Computed values

Compound & Symmetry & Method & Hydrostatic bulk modulus [GPa] \\
\hline
Ti$_3$TeSe$_6$ & P-3m1 & r2SCAN+rVV10 & 26.8 \\
AgHg$_3$SbO$_6$ & R-3c & r2SCAN & 51.0 \\
Er$_2$Ni$_{21}$B$_6$ & Fm-3m & r2SCAN & 221 \\
BaSb$_2$O$_4$ & C2/m & r2SCAN+rVV10 & 20.2 \\
Ba$_2$Sr$_3$GaAl$_5$ & P-6m2 & r2SCAN & 33.2 \\
Sr$_2$(PO$_4$)I & P2$_1$/c & r2SCAN & 30.3 \\
CaMnNiAs2 & I-4m2 & r2SCAN & 50.0 \\
LiRuO$_2$ & Pnnm & r2SCAN & 213 \\
Sr$_2$CaWO$_6$ & Pmmn & r2SCAN & 98.2 \\
NaMgH3 & Pnma & r2SCAN & 40.6 \\
La$_3$Ni$_2$ & C2/m & r2SCAN & 39.5 \\